| Crystal | Symmetry | Case | Method | Electronic heat capacity coefficient γ [mJ/(mol K²)] |
|---|---|---|---|---|
| Nb4GePN2 | P-6m2 | - | PBEsol+DMFT | 9.592 |
| TiAs | P63/mmc | +4.5% uniaxial strain along [11-20] | PBEsol+DMFT | 2.766 |
| La-Fe-Ga compound LaFeGa3 | I4mm | - | PBEsol+DMFT | 39.030 |
| Pd6SbTe2 | I4mm | biaxially strained by -0.5% in the (001) plane | PBEsol+DMFT | 9.486 |
| iron germanide Fe7Ge | Fm-3m | - | PBEsol+DMFT | 181.44 |
| Ti-Al compound TiAl3 | - | (111)-oriented film, thickness ~11 Å, Co replacing the outermost Al atoms | PBEsol+DMFT | 9.408 |
| TaGeSb | - | (100)-oriented film, thickness ≈ 7 Å, indices referred to the ordered cell, Nb substituted for the outermost Ta | PBEsol+DMFT | 10.896 |
| Ta-Ru-Zn compound Ta3Ru4Zn | R-3m | - | PBEsol+DMFT | 10.128 |
| Sc2TiB6 | P6/mmm | - | PBEsol+DMFT | 6.318 |
| V3N2 | R-3c | - | PBEsol+DMFT | 10.625 |
| Cr-Rh compound CrRh5 | Cmmm | (010) facet, 11.2 Å thick layer | PBEsol+DMFT | 40.104 |
| potassium titanium ruthenium oxide K2TiRuO6 | Amm2 | - | PBEsol+DMFT | 6.58 |
| manganese iron boride MnFeB2 | Pmc2_1 | - | PBEsol+DMFT | 38.280 |
| MoSi2-type Ti2Zn | - | - | PBEsol+DMFT | 8.697 |
| iron copper silicide FeCuSi | Cmcm | - | PBEsol+DMFT | 13.440 |
| La-Ni-Ag-Zn compound La2NiAgZn | P2_1/m | (010) facet, 4.5 Å thick layer | PBEsol+DMFT | 9.025 |
| Ta2Ti2CN | P3m1 | - | PBEsol+DMFT | 15.528 |
| hafnium titanium aluminum carbide HfTi2AlC4 | Pmmm | same cell size and shape as HfZr2AlC4 | PBEsol+DMFT | 7.008 |
| SrFe2Se4 | I4/m | - | PBEsol+DMFT | 29.246 |
| Ir-Rh-Al compound IrRh2Al4 | Cmmm | - | PBEsol+DMFT | 6.594 |
| Ti-Mg-Ga compound TiMgGa | P6_3/mmc | - | PBEsol+DMFT | 4.761 |
| Co-Ni compound Co3Ni2 | R-3m | - | PBEsol+DMFT | 70.15 |
| Y-Ni-In compound Y2Ni2In | Immm | - | PBEsol+DMFT | 10.375 |
| molybdenum chromium platinum nitride Mo2CrPtN | P4/mmm | - | PBEsol+DMFT | 16.005 |